First-principles data

## Be2Hg4Te5Se (Cm)
HSE06 results
avg. NN distance (Te): 2.452 Å
avg. NN distance (Se): 2.237 Å